First-principles data

At the DFT (r2SCAN) level, La3Rh2Zn9 in Immm shows a NN Zn–Zn separation of 2.53 Å, a dNN(Rh–Zn) of 2.58 Å, a dNN(La–Rh) of 3.03 Å and a dNN(La–Zn) of 3.06 Å.